Simulation summary

Crystal; Symmetry; Method; Remark; Result
rhombohedral RuNaO3; #167; WC; not the ground state; total magnetization 0.60 μB per formula unit
orthorhombic Pt3GeSi5; #44; GGA-PBE; -; magnetic moment per formula unit 0.00 μB
LiRh6In5; P2/m; r2SCAN meta-GGA; -; net moment 0.00 μB/formula unit
Mn5CP2; Pbam; r2SCAN+rVV10; the magnetic order is undecided; magnetic moment 0.00 μB/formula unit